We ran a model fitted to full electron-phonon transport (PBEsol, on bands fitted to HSE06's) on Nd₂O₂(O₂) [C2/m] and found that its optimized power factor S²σ for electron doping (directional mean, model calibrated on full matrix elements) is 4.6 μW/(cm K²). We ran a model fitted to full electron-phonon transport (PBEsol, on bands fitted to HSE06's, with spin-orbit coupling) on Ba2AuBi [Fm-3m] (carriers: electrons) and found that its optimized power factor S²σ for electron doping (directional mean, model calibrated on full matrix elements) is 92 μW/(cm K²).